| Compound | Space group | Case | Theory | Result |
|---|---|---|---|---|
| lanthanum yttrium telluride (La₆YTe₈) | Fm-3m, cubic | - | r2SCAN+rVV10 | interband ε2 at 0.5 eV 7.7; interband ε2 at 0.75 eV 5.9; interband ε2 at 1 eV 2.1; interband ε2 at 1.25 eV 1.6; interband ε2 at 1.5 eV 2.4; interband ε2 at 2 eV 2.7 |
| FeNi₉Sn₂ intermetallic | P4/mmm, tetragonal | - | r2SCAN meta-GGA | first-neighbor distance r(Fe–Ni) 2.46 Å; Ni–Ni nearest-neighbor distance 2.46 Å; first-neighbor distance r(Ni–Sn) 2.58 Å |
| full-Heusler Ru₂TiGe | - | holes | HSE06 with spin–orbit coupling | thermopower S with 1e+18 carriers/cm³ at 600 K 486 uV/K; thermopower S with 1e+19 carriers/cm³ at 600 K 294 uV/K; thermopower S with 1e+20 carriers/cm³ at 600 K 123 uV/K |
| tetragonal MgAs₄(101)/hexagonal ZnO(11-20) heterojunction, fit 2 | - | - | r2SCAN+rVV10 with HSE06 band edges | valence band offset (film relative to the substrate) 1.94 eV; conduction band offset (film relative to the substrate) 0.821 eV |